* CoRh3 (Imm2): DFT-r2SCAN principal EFG component Vzz at the Co site -0.99 ×10²¹ V/m², Co quadrupolar asymmetry parameter ηQ 0.56, abs(CQ) for Co 10.1 MHz, highest Co NQR frequency 2.08 MHz